{"formula": "CsCl-type cobalt monoaluminide", "xc": "DFT (LDA)", "cell volume (Z = 1) [Å³]": 21.81}
{"formula": "trigonal LaSc2NC2", "sg": "P-3m1", "xc": "DFT (r2SCAN)", "cell volume [Å³]": 87.16, "number of formula units Z": 1}
{"formula": "TaNb2Si2C5", "sg": "P3m1", "xc": "DFT-PBEsol", "cell volume (10 atoms) [Å³]": 124.8, "volume per atom [Å³]": 12.48}
{"formula": "tetragonal VMoO5 (vanadyl molybdate)", "sg": "P4/nmm", "xc": "hybrid DFT (HSE06)", "cell volume (14 atoms) [Å³]": 205.2}
{"formula": "monoclinic LiCuCdGeS4", "sg": "Pc", "xc": "DFT (r2SCAN)", "cell volume (Z = 2) [Å³]": 330.9, "volume per atom [Å³]": 20.68}
{"formula": "rhombohedral Ga5P3As2", "sg": "R3m", "xc": "PET-OMAD-S+D3(BJ) (machine-learned potential)", "cell volume (hexagonal axes) [Å³]": 614.7, "number of formula units Z": 3}
{"formula": "tetragonal ScFeAl5", "sg": "P4/mmm", "xc": "DFT (r2SCAN)", "cell volume [Å³]": 114.1, "number of formula units Z": 1}
{"formula": "tetragonal YbOs2Si2", "sg": "I4/mmm", "xc": "DFT (r2SCAN)", "cell volume [Å³]": 166.3, "number of formula units Z": 2}
{"formula": "orthorhombic Cl2O·H2O", "sg": "Imm2", "xc": "r2SCAN+D4", "cell volume [Å³]": 232.8, "number of formula units Z": 2, "volume per atom [Å³]": 19.40}
{"formula": "Bi2GeO5", "sg": "Cmc21", "xc": "r2SCAN+rVV10", "cell volume [Å³]": 458.7, "number of atoms in the cell": 32, "volume per atom [Å³]": 14.34}
{"formula": "tetragonal TiAgPtAl", "sg": "I-4m2", "xc": "DFT (r2SCAN)", "cell volume [Å³]": 124.9, "number of formula units Z": 2}
{"formula": "NaAu3ZrSe4", "sg": "P-43m", "xc": "r2SCAN+rVV10", "cell volume (9 atoms) [Å³]": 237.0}
{"formula": "tetragonal V2ReAl", "sg": "P42/mmc", "xc": "MS1", "cell volume [Å³]": 109.5, "number of atoms in the cell": 8, "volume per atom [Å³]": 13.69}
{"formula": "rhombohedral MgCd5S6", "sg": "R3", "xc": "SevenNet-l3i5+D3(BJ) (machine-learned potential)", "cell volume (hexagonal axes) [Å³]": 890.2, "number of formula units Z": 3}
{"formula": "chalcopyrite zinc germanium diphosphide", "xc": "r2SCAN-L", "cell volume (16 atoms) [Å³]": 319.8}
{"formula": "tetragonal Ru3Al5", "sg": "P4/mmm", "xc": "PET-OMat-S (machine-learned potential)", "cell volume [Å³]": 111.3, "number of formula units Z": 1, "volume per atom [Å³]": 13.92}
{"formula": "hexagonal LaCo2Ga9", "sg": "P6/mmm", "xc": "DFT (r2SCAN)", "cell volume (Z = 1) [Å³]": 202.1}
{"formula": "rhombohedral CuNO3 (cuprous nitrate)", "sg": "R-3c", "xc": "DFT (r2SCAN)", "cell volume (hexagonal axes) [Å³]": 297.6, "number of formula units Z": 6}
{"formula": "alpha-caesium lead triiodide", "sg": "Pm-3m", "xc": "PBEsol+D3", "cell volume (5 atoms) [Å³]": 238.0}
{"formula": "tetragonal WRu3CoSi5", "sg": "P4mm", "xc": "PET-OMat-S (machine-learned potential)", "cell volume [Å³]": 126.3, "number of formula units Z": 1}
{"formula": "monoclinic ScSbSe3", "sg": "Cm", "xc": "rVV10", "cell volume [Å³]": 263.3, "number of formula units Z": 2}
{"formula": "Tl2Y2SnTe5", "sg": "R3m", "xc": "DFT (r2SCAN)", "cell volume (hexagonal axes, Z = 3) [Å³]": 1042}
{"formula": "triclinic ZrSnGe", "sg": "P-1", "xc": "DFT (r2SCAN)", "cell volume (Z = 24) [Å³]": 1755}
{"formula": "hexagonal LiCo5", "sg": "P-62m", "xc": "DFT (r2SCAN)", "cell volume [Å³]": 64.08, "number of formula units Z": 1}
{"formula": "orthorhombic NbMoPd6", "sg": "Pmm2", "xc": "DFT (r2SCAN)", "cell volume [Å³]": 120.4, "number of atoms in the cell": 8}
{"formula": "tetragonal Co3Ag2Cu2", "sg": "I4mm", "xc": "DFT-PBEsol", "cell volume (14 atoms) [Å³]": 175.7}
{"formula": "orthorhombic Li2AcInSe4", "sg": "Ama2", "xc": "DFT (r2SCAN)", "cell volume [Å³]": 832.6, "number of atoms in the cell": 32, "volume per atom [Å³]": 26.02}
{"formula": "β-BaCu2S2", "xc": "DFT (r2SCAN)", "cell volume (10 atoms) [Å³]": 191.0}
{"formula": "orthorhombic ZrHf2TiSi4", "sg": "Pmm2", "xc": "PET-OMAD-S (machine-learned potential)", "cell volume (8 atoms) [Å³]": 133.1}
{"formula": "NiBe2", "sg": "P-3m1", "xc": "DFT (r2SCAN)", "cell volume (Z = 1) [Å³]": 25.50, "volume per atom [Å³]": 8.500}
{"formula": "orthorhombic SrSn2Se4", "sg": "Fdd2", "xc": "PBE0", "remark": "it relaxed far from the starting structure", "cell volume (Z = 32) [Å³]": 7043, "volume per atom [Å³]": 31.44}
{"formula": "FrCsKLaI6", "sg": "F-43m", "xc": "DFT-PBEsol", "cell volume [Å³]": 2083, "number of formula units Z": 4, "volume per atom [Å³]": 52.07}